| compound | symmetry | theory | remark | result |
|---|---|---|---|---|
| SnGeTe2 | R-3m | r2SCAN+rVV10 | has imaginary modes; may be too low, without LO-TO splitting | highest phonon frequency 160 cm-1 |
| Ag3F14Zr2 | P-1, no. 2 | r2SCAN meta-GGA | - | highest phonon frequency 636 cm-1; highest longitudinal phonon frequency at gamma 636 cm-1; mean phonon frequency 250 cm-1; Debye temperature of the mean phonon frequency 479 K; widest phonon gap 0 cm-1; zero point energy 46.5 meV/atom |
| AsBrF6Hg | P1, no. 1 | r2SCAN+rVV10 | - | highest phonon frequency 745 cm-1; highest longitudinal phonon frequency at gamma 745 cm-1 |
| Ba2Cs2S6U | C2/m, no. 12 | r2SCAN+rVV10 | - | highest phonon frequency 339 cm-1; mean phonon frequency 147 cm-1; Debye temperature of the mean phonon frequency 281 K; widest phonon gap 27 cm-1; zero point energy 27.3 meV/atom; isochoric specific heat at 298 K 0.268 J/(g K) |
| Na4Al3Ge3O12Br | P-43n | r2SCAN meta-GGA | - | highest phonon frequency 955 cm-1; mean phonon frequency 391 cm-1; Debye temperature of the mean phonon frequency 751 K; widest phonon gap 154 cm-1; zero point energy 72.8 meV/atom; isochoric specific heat at 298 K 0.633 J/(g K) |
| BaSrS2 | P4/nmm | r2SCAN+rVV10 | - | highest phonon frequency 289 cm-1; highest longitudinal phonon frequency at gamma 289 cm-1; mean phonon frequency 145 cm-1; Debye temperature of the mean phonon frequency 279 K; widest phonon gap 0 cm-1; zero point energy 27.0 meV/atom |
| BaNa3Sb3Sr2 | Amm2, no. 38 | r2SCAN+rVV10 | - | highest phonon frequency 199 cm-1; mean phonon frequency 113 cm-1; Debye temperature of the mean phonon frequency 216 K; widest phonon gap 0 cm-1; zero point energy 21.0 meV/atom; isochoric specific heat at 298 K 0.292 J/(g K) |
| C2H4N8O2Zn | C2/c, no. 15 | r2SCAN+rVV10 | - | highest phonon frequency 3498 cm-1; highest longitudinal phonon frequency at gamma 3498 cm-1; mean phonon frequency 906 cm-1; Debye temperature of the mean phonon frequency 1739 K; widest phonon gap 1681 cm-1; zero point energy 168.6 meV/atom |
| Pd3Te2 | Cmcm, no. 63 | r2SCAN meta-GGA | - | highest phonon frequency 178 cm-1; mean phonon frequency 103 cm-1; Debye temperature of the mean phonon frequency 197 K; widest phonon gap 0 cm-1; zero point energy 19.1 meV/atom; isochoric specific heat at 298 K 0.212 J/(g K) |
| CoNa4O6Te | P2/c, no. 13 | r2SCAN+U | - | highest phonon frequency 681 cm-1; highest longitudinal phonon frequency at gamma 679 cm-1; mean phonon frequency 327 cm-1; Debye temperature of the mean phonon frequency 627 K; widest phonon gap 9 cm-1; zero point energy 60.8 meV/atom |
| In4NiSr | Cmcm, no. 63 | r2SCAN meta-GGA | - | highest phonon frequency 204 cm-1; mean phonon frequency 108 cm-1; Debye temperature of the mean phonon frequency 208 K; widest phonon gap 0 cm-1; zero point energy 20.2 meV/atom; isochoric specific heat at 298 K 0.241 J/(g K) |
| Al2Se4Te | I4/m, no. 87 | r2SCAN+rVV10 | - | highest phonon frequency 449 cm-1; mean phonon frequency 183 cm-1; Debye temperature of the mean phonon frequency 351 K; widest phonon gap 78 cm-1; zero point energy 34.0 meV/atom; isochoric specific heat at 298 K 0.323 J/(g K) |
| K2ZnP2O7 | P42/mnm | r2SCAN meta-GGA | - | highest phonon frequency 1251 cm-1; mean phonon frequency 438 cm-1; Debye temperature of the mean phonon frequency 840 K; widest phonon gap 180 cm-1; zero point energy 81.4 meV/atom; isochoric specific heat at 298 K 0.657 J/(g K) |
| Co5NiS8 | F-43m, no. 216 | r2SCAN meta-GGA | - | highest phonon frequency 404 cm-1; mean phonon frequency 265 cm-1; Debye temperature of the mean phonon frequency 508 K; widest phonon gap 0 cm-1; zero point energy 49.3 meV/atom; isochoric specific heat at 298 K 0.495 J/(g K) |
| Se4TeZr | P2/m, no. 10 | r2SCAN+rVV10 | - | highest phonon frequency 246 cm-1; highest longitudinal phonon frequency at gamma 246 cm-1; mean phonon frequency 130 cm-1; Debye temperature of the mean phonon frequency 249 K; widest phonon gap 0 cm-1; zero point energy 24.2 meV/atom |
| LiSbS2 | C2/c | r2SCAN meta-GGA | - | highest phonon frequency 343 cm-1; highest longitudinal phonon frequency at gamma 337 cm-1; mean phonon frequency 165 cm-1; Debye temperature of the mean phonon frequency 317 K; widest phonon gap 0 cm-1; zero point energy 30.8 meV/atom |
| CoGd7I12 | P1, no. 1 | r2SCAN+rVV10 | may be too low, without LO-TO splitting | highest phonon frequency 231 cm-1 |
| Ca2MoO5 | C2 | r2SCAN meta-GGA | - | highest phonon frequency 891 cm-1; highest longitudinal phonon frequency at gamma 869 cm-1; mean phonon frequency 358 cm-1; Debye temperature of the mean phonon frequency 686 K; widest phonon gap 56 cm-1; zero point energy 66.5 meV/atom |
| monoclinic ferroelectric P2S6Sn2 | - | r2SCAN+rVV10 | - | highest phonon frequency 607 cm-1; highest longitudinal phonon frequency at gamma 607 cm-1; mean phonon frequency 235 cm-1; Debye temperature of the mean phonon frequency 451 K; widest phonon gap 98 cm-1; zero point energy 43.8 meV/atom |
| Sc4Se3Si | I4/mmm, no. 139 | r2SCAN meta-GGA | - | highest phonon frequency 369 cm-1; mean phonon frequency 188 cm-1; Debye temperature of the mean phonon frequency 361 K; widest phonon gap 53 cm-1; zero point energy 35.0 meV/atom; isochoric specific heat at 298 K 0.416 J/(g K) |
| NiO6PbSe2 | Cmc2_1, no. 36 | r2SCAN+U | - | highest phonon frequency 820 cm-1; highest longitudinal phonon frequency at gamma 820 cm-1; mean phonon frequency 327 cm-1; Debye temperature of the mean phonon frequency 628 K; widest phonon gap 87 cm-1; zero point energy 60.9 meV/atom |
| Al2BaP2 | P2_1/c, no. 14 | r2SCAN meta-GGA | - | highest phonon frequency 416 cm-1; mean phonon frequency 228 cm-1; Debye temperature of the mean phonon frequency 437 K; widest phonon gap 0 cm-1; zero point energy 42.4 meV/atom; isochoric specific heat at 298 K 0.437 J/(g K) |
| AlSe | P6_3/mmc, no. 194 | r2SCAN+rVV10 | - | highest phonon frequency 461 cm-1; mean phonon frequency 218 cm-1; Debye temperature of the mean phonon frequency 418 K; widest phonon gap 88 cm-1; zero point energy 40.5 meV/atom; isochoric specific heat at 298 K 0.420 J/(g K) |
| Mg3Se2Te | Cc, no. 9 | r2SCAN+rVV10 | - | highest phonon frequency 329 cm-1; highest longitudinal phonon frequency at gamma 329 cm-1; mean phonon frequency 181 cm-1; Debye temperature of the mean phonon frequency 348 K; widest phonon gap 81 cm-1; zero point energy 33.7 meV/atom |
| NH4F·NH3 | Pca2_1, no. 29 | r2SCAN+rVV10 | - | highest phonon frequency 3514 cm-1; highest longitudinal phonon frequency at gamma 3514 cm-1; mean phonon frequency 1329 cm-1; Debye temperature of the mean phonon frequency 2550 K; widest phonon gap 837 cm-1; zero point energy 247.2 meV/atom |
| Ba6Ni5O15 | R32, no. 155 | r2SCAN+U | - | highest phonon frequency 664 cm-1; highest longitudinal phonon frequency at gamma 656 cm-1; mean phonon frequency 323 cm-1; Debye temperature of the mean phonon frequency 619 K; widest phonon gap 38 cm-1; zero point energy 60.0 meV/atom |
| CsC3N3Se3 | C2/c | r2SCAN+rVV10 | - | highest phonon frequency 2194 cm-1; highest longitudinal phonon frequency at gamma 2194 cm-1; mean phonon frequency 404 cm-1; Debye temperature of the mean phonon frequency 776 K; widest phonon gap 1582 cm-1; zero point energy 75.2 meV/atom |
| AsP3 | Pm | r2SCAN+rVV10 | - | highest phonon frequency 407 cm-1; mean phonon frequency 232 cm-1; Debye temperature of the mean phonon frequency 445 K; widest phonon gap 0 cm-1; zero point energy 43.1 meV/atom; isochoric specific heat at 298 K 0.528 J/(g K) |
| IrNi8 | I4/mmm, no. 139 | r2SCAN meta-GGA | - | highest phonon frequency 290 cm-1; mean phonon frequency 199 cm-1; Debye temperature of the mean phonon frequency 382 K; widest phonon gap 0 cm-1; zero point energy 37.1 meV/atom; isochoric specific heat at 298 K 0.313 J/(g K) |
| CsErO7P2 | P2_1/c, no. 14 | r2SCAN meta-GGA | - | highest phonon frequency 1233 cm-1; highest longitudinal phonon frequency at gamma 1233 cm-1; mean phonon frequency 457 cm-1; Debye temperature of the mean phonon frequency 876 K; widest phonon gap 158 cm-1; zero point energy 84.9 meV/atom |
| Bi2MgO6Sn | R3, no. 146 | r2SCAN meta-GGA | - | highest phonon frequency 656 cm-1; mean phonon frequency 309 cm-1; Debye temperature of the mean phonon frequency 593 K; widest phonon gap 61 cm-1; zero point energy 57.4 meV/atom; isochoric specific heat at 298 K 0.307 J/(g K) |
| Ag3F6Zn | P2_1/c, no. 14 | r2SCAN meta-GGA | - | highest phonon frequency 471 cm-1; highest longitudinal phonon frequency at gamma 456 cm-1; mean phonon frequency 190 cm-1; Debye temperature of the mean phonon frequency 364 K; widest phonon gap 0 cm-1; zero point energy 35.3 meV/atom |